## Zr2TaC2 (C2/c)
WC results
remark: doubtful: it includes the strain energy of another functional's geometry
formation enthalpy: -0.82 eV/atom

## TcCu₃Cl₈ (C2, #5)
DFT-r2SCAN results
formation enthalpy: -0.79 eV/atom

## Am₂FeSbO₇ (Imma, #74)
r²SCAN+U results
formation enthalpy: -2.52 eV/atom

## Sn2Ta2O7 (P21)
DFT-r2SCAN results
formation enthalpy: -2.40 eV/atom

## HfScB₄ (Pmma, #51)
DFT-r2SCAN results
formation enthalpy: -1.00 eV/atom

## SnAsO₄F (Pnma, #62)
DFT-r2SCAN results
formation enthalpy: -1.72 eV/atom

## Na₂N (Cmm2, #35)
rev-vdW-DF2 results
formation enthalpy: -0.04 eV/atom

## NaN3 (R-3m)
DFT-r2SCAN results
formation enthalpy: -0.13 eV/atom
experimental value: formation enthalpy = 21.71 kJ/mol (298 K)